Simulation summary

Q: What does PBEsol+DMFT give for SrCuRhSb2 (100) [P4/nmm, No. 129] (9.1 Å film)?
A: The electronic heat capacity coefficient γ is 6.975 mJ/(mol K²).

Q: What does r2SCAN give for Ti10CoSnSb4 [I422]?
A: The energy above hull is 12 meV/atom, the cohesive energy is 4.57 eV/atom, the states at Fermi level is 0.73 per eV per atom, the unenhanced Sommerfeld coefficient is 27.5 mJ/(mol K²), the density is 6.63 g/cm³ and the formation energy with spin-orbit coupling is -0.508 eV/atom.

Task: estimate the r2SCAN result for MnCo2 [C2/m, No. 12].
Answer: energy above hull 67 meV/atom, cohesive energy 4.31 eV/atom, states at Fermi level 0.55 per eV per atom, unenhanced Sommerfeld coefficient 3.90 mJ/(mol K²) and density 8.08 g/cm³

Task: estimate the r2SCAN result for Zr3N2 [Immm].
Answer: isochoric heat capacity (50 K) 14.5 J/(mol K), isochoric heat capacity (100 K) 46.0 J/(mol K), isochoric heat capacity (200 K) 84.0 J/(mol K), isochoric heat capacity (298 K) 102.0 J/(mol K), isochoric heat capacity (600 K) 118.0 J/(mol K) and isochoric heat capacity (1000 K) 122.5 J/(mol K)

Q: What does r2SCAN give for RhGa5 [I4/mcm, No. 140]?
A: The energy above hull is 1 meV/atom, the cohesive energy is 3.59 eV/atom, the states at Fermi level is 0.37 per eV per atom, the unenhanced Sommerfeld coefficient is 5.28 mJ/(mol K²) and the density is 7.49 g/cm³.

Task: estimate the r2SCAN result for amorphous Fe-B-Si alloy (16 at.% B and 8 at.% Si, balance Fe) (remark: a learned potential made the glass).
Answer: vibrational entropy at 300 K 2.96 k_B per atom and zero-point energy 48.6 meV/atom

Q: What does r2SCAN give for Nb2P [Pmma, No. 51]?
A: The energy above hull is 0.0 meV/atom, the cohesive energy is 6.35 eV/atom, the states at Fermi level is 0.41 per eV per atom, the unenhanced Sommerfeld coefficient is 2.88 mJ/(mol K²) and the density is 7.51 g/cm³.

Q: What does r2SCAN give for Ca3Pd2Ge2 [Pbcm, No. 57]?
A: The energy above hull is 0.0 meV/atom, the cohesive energy is 4.01 eV/atom, the states at Fermi level is 0.33 per eV per atom, the unenhanced Sommerfeld coefficient is 5.39 mJ/(mol K²) and the density is 5.14 g/cm³.

Q: What does r2SCAN give for Co2Ni4Pt3 [C2/m, No. 12]?
A: The energy above hull is 10 meV/atom, the cohesive energy is 5.12 eV/atom, the states at Fermi level is 0.80 per eV per atom, the unenhanced Sommerfeld coefficient is 16.92 mJ/(mol K²), the density is 14 g/cm³ and the formation energy with spin-orbit coupling is -0.101 eV/atom.

Task: estimate the r2SCAN result for Y2Hf4In3N3 [C2/c, No. 15].
Answer: energy above hull 60 meV/atom, cohesive energy 5.79 eV/atom, states at Fermi level 0.31 per eV per atom, unenhanced Sommerfeld coefficient 8.8 mJ/(mol K²), density 9.84 g/cm³ and formation energy with spin-orbit coupling -1.191 eV/atom

Q: What does r2SCAN give for Pd5CuAl4 [P4/mmm, No. 123]?
A: The energy above hull is 32 meV/atom, the cohesive energy is 4.66 eV/atom, the states at Fermi level is 0.33 per eV per atom, the unenhanced Sommerfeld coefficient is 7.7 mJ/(mol K²) and the density is 8.37 g/cm³.

Q: What does r²SCAN+rVV10 give for a-C:H (8 at.% H, mass density 3.156 g cm⁻³) (remark: a learned potential made the glass; the glass is under strong stress)?
A: The vibrational entropy at 300 K is 0.380 k_B per atom and the zero-point energy is 188 meV/atom.

Task: estimate the r²SCAN+rVV10 result for a-Ge-Te-Se (33 at.% Te and 17 at.% Se, balance Ge) (remark: a learned potential made the glass).
Answer: vibrational entropy at 300 K 5.23 k_B per atom and zero-point energy 22.8 meV/atom

Q: What does r2SCAN give for HfCu4ZnAl2 [R-3m, No. 166]?
A: The energy above hull is 76 meV/atom, the cohesive energy is 4.05 eV/atom, the states at Fermi level is 0.38 per eV per atom, the unenhanced Sommerfeld coefficient is 7.04 mJ/(mol K²), the density is 8.26 g/cm³ and the formation energy with spin-orbit coupling is -0.228 eV/atom.

Task: estimate the r2SCAN result for SrAuInGa2 [Imm2, No. 44].
Answer: energy above hull 15 meV/atom, cohesive energy 3.23 eV/atom, states at Fermi level 0.32 per eV per atom, unenhanced Sommerfeld coefficient 3.80 mJ/(mol K²), density 7.86 g/cm³ and formation energy with spin-orbit coupling -0.577 eV/atom

Q: What does r2SCAN give for orthorhombic neodymium borate (NdBO3)?
A: The vibrational entropy (50 K) is 6.0 J/(mol K), the vibrational entropy (100 K) is 23.0 J/(mol K), the vibrational entropy (200 K) is 59.5 J/(mol K), the vibrational entropy (298 K) is 89.0 J/(mol K), the vibrational entropy (600 K) is 155.5 J/(mol K) and the vibrational entropy (1000 K) is 213.0 J/(mol K).

Q: What does r²SCAN+rVV10, harmonic, at constant volume give for Sr3Ge2O7 [P21/c, No. 14]?
A: The harmonic heat capacity at 298 K by r2SCAN is 235 J/(mol K).

Task: estimate the PBEsol+DMFT result for WPtNi2 (100) [I-4m2, No. 119] (3.6 Å film).
Answer: electronic heat capacity coefficient γ 9.952 mJ/(mol K²)

Q: What does r²SCAN+rVV10 give for Sn4BiSb [Pmmm, No. 47]?
A: The energy above hull is 115 meV/atom, the cohesive energy is 3.09 eV/atom, the states at Fermi level is 0.50 per eV per atom, the unenhanced Sommerfeld coefficient is 7.14 mJ/(mol K²), the density is 7.83 g/cm³ and the formation energy with spin-orbit coupling is 0.117 eV/atom.

Q: What does r2SCAN give for BaGa4O7 [Pmn21]?
A: The volume at 300 K is 14.40 Å³/atom, the density at 300 K is 5.08 g/cm³, the static bulk modulus is 41 GPa, the bulk modulus at 0 K is 40 GPa, the bulk modulus at 300 K is 39 GPa and the heat capacity at constant pressure at 300 K is 228 J/(mol K).

Task: estimate the r2SCAN result for ZrFeIr [Imma, No. 74].
Answer: energy above hull 22 meV/atom, cohesive energy 6.45 eV/atom, states at Fermi level 0.54 per eV per atom, unenhanced Sommerfeld coefficient 3.78 mJ/(mol K²), density 11.83 g/cm³ and formation energy with spin-orbit coupling -0.634 eV/atom

Task: estimate the r²SCAN+rVV10 result for Ca2Sc2Bi2P [I4/mmm, No. 139].
Answer: energy above hull 58 meV/atom, cohesive energy 4.20 eV/atom, states at Fermi level 0.60 per eV per atom, unenhanced Sommerfeld coefficient 9.94 mJ/(mol K²), density 5.26 g/cm³ and formation energy with spin-orbit coupling -1.104 eV/atom

Task: estimate the PBEsol+DMFT result for Ni2Ga2Si [C2/m, No. 12].
Answer: electronic heat capacity coefficient γ 2.855 mJ/(mol K²)

Task: estimate the PBEsol+DMFT result for Co2Pt4AuCu [P4mm, No. 99].
Answer: electronic heat capacity coefficient γ 107.52 mJ/(mol K²)